Simulation summary

PBE predicts that beta-MoSi₂ has a volume of the unit cell (9 atoms) of 121.9 Å³ and a volume per atom of 13.54 Å³. r²SCAN gives Sc₂RhZn (No. 225) a volume of the unit cell of 279.1 Å³, a number of atoms in the cell of 16 and a volume per atom of 17.44 Å³. PBEsol gives Mg₃CdF₈ (No. 65) a volume of the unit cell of 287.3 Å³ and a number of formula units Z of 2. r2SCAN+rVV10 gives Ba₃Si₂As₄ (No. 15) a volume of the unit cell of 1088 Å³ and a number of formula units Z of 4. r²SCAN gives WC-type ZrS (No. 187) a volume of the unit cell (Z = 1) of 35.80 Å³ and a volume per atom of 17.90 Å³. PBEsol predicts that Ti₄Pd₂SiGe₃ (No. 38) has a volume of the unit cell of 303.5 Å³, a number of atoms in the cell of 20 and a volume per atom of 15.17 Å³. r2SCAN+U predicts that MnTe₆O₁₃ (No. 148) has a volume of the unit cell (hexagonal axes, Z = 6) of 1777 Å³. PET-MAD-S 1.6 (machine-learned potential) gives TaMo₅ (No. 12) a volume of the unit cell (12 atoms) of 192.7 Å³ and a volume per atom of 16.06 Å³. r2SCAN+U gives Cu₂NiO₃ (No. 59) a volume of the unit cell (12 atoms) of 117.8 Å³. rVV10 predicts that A15 V3Ge (Pm-3n) has a volume of the unit cell of 109.3 Å³ and a number of formula units Z of 2. r²SCAN predicts that BaCaPtAs₂ (No. 12) has a volume of the unit cell of 516.4 Å³, a number of formula units Z of 4 and a volume per atom of 25.82 Å³. r²SCAN predicts that SrSO4 (P21/c) has a volume of the unit cell of 319.0 Å³ and a number of atoms in the cell of 24. r²SCAN predicts that W₃Sn (No. 223) has a volume of the unit cell of 133.4 Å³ and a number of atoms in the cell of 8. AM05 gives Ca₂CN₂H₂ (No. 164) a volume of the unit cell (Z = 1) of 97.28 Å³. r2SCAN+SOC predicts that Ag₂Tl (No. 63) has a volume of the unit cell of 243.8 Å³ and a number of atoms in the cell of 12. r²SCAN gives TiNb₂C₂ (No. 15) a volume of the unit cell of 257.8 Å³ and a number of atoms in the cell of 20. GFN1-xTB (tight binding) gives CGe₃Si (No. 44) a volume of the unit cell (20 atoms) of 380.9 Å³. HSE06 predicts that Zn5HgSSe5 (R3) has a volume of the unit cell (hexagonal axes) of 846.9 Å³ and a number of formula units Z of 3. GFN1-xTB (tight binding) predicts that c-BAs has a volume of the unit cell (Z = 4) of 104.5 Å³. PET-MAD-S 1.6 (machine-learned potential) gives InGa₂N₃ (No. 36) a volume of the unit cell (Z = 4) of 302.7 Å³. r2SCANh gives KCu₂VSe₄ (No. 40) a volume of the unit cell (Z = 4) of 796.5 Å³. SevenNet-0 (machine-learned potential) predicts that CoAgCu (No. 44) has a volume of the unit cell of 82.78 Å³ and a number of formula units Z of 2. r²SCAN predicts that SrNi6In6 (Immm) has a volume of the unit cell of 437.1 Å³, a number of atoms in the cell of 26 and a volume per atom of 16.81 Å³. optB86b-vdW gives face-centered cubic Pd a volume of the unit cell (4 atoms) of 59.72 Å³. r2SCAN+U predicts that YVO3 (P63mc) has a volume of the unit cell of 127.7 Å³ and a number of atoms in the cell of 10. SOGGA gives La2YGa3N6 (C2) a volume of the unit cell (24 atoms) of 344.2 Å³. HSE06 predicts that Rb₂AgTaS₄ (No. 70) has a volume of the unit cell of 1995 Å³ and a number of atoms in the cell of 64. r²SCAN predicts that BaPtZn₂ (No. 63) has a volume of the unit cell (16 atoms) of 374.1 Å³. HSE06 predicts that AcCuMgSe₃ (No. 63) has a volume of the unit cell (24 atoms) of 550.3 Å³. MACE-MPA-0 (machine-learned potential) gives ScZnGaSi (No. 47) a volume of the unit cell of 65.42 Å³ and a number of formula units Z of 1. r²SCAN predicts that InGa₂B₂N₅ (No. 1) has a volume of the unit cell (Z = 2) of 190.7 Å³. rev-vdW-DF2 predicts that SrPt₂SiAl (No. 119) has a volume of the unit cell of 193.8 Å³ and a number of formula units Z of 2.